First-principles data

| formula | space group | functional | electronic permittivity | ionic permittivity | refractive index | birefringence | reflectance below the gap | electronic polarisability [Å³ per formula unit] |
|---|---|---|---|---|---|---|---|---|
| Ba2MgAs2 | Ibam, no. 72 | r²SCAN and r²SCAN+rVV10 | 8.05 | 11.2 | 2.84 | 0.200 | 0.229 | 26.5 |